At the GGA-PBE level, AuKTe (Cmcm) shows a unit cell volume of 456.0 Å³ and a number of formula units Z of 4.